Calculated properties

| Formula | Space group | Theory | V_zz(Cl) [×10²¹ V/m²] | η_Q(Cl) | Modulus of the chlorine nuclear quadrupole coupling e²Qq/h [MHz] | Highest Cl NQR frequency [MHz] |
|---|---|---|---|---|---|---|
| triclinic C19H12ClF3O3 | P-1 | r2SCAN+rVV10 | 35.2 | 0.07 | 69.6 | 34.8 |